Within DFT-r2SCAN, orthorhombic NbNi5 (Cmmm) (remark: without LO-TO splitting) is found to have a highest optical phonon frequency at Γ of 271 cm⁻¹.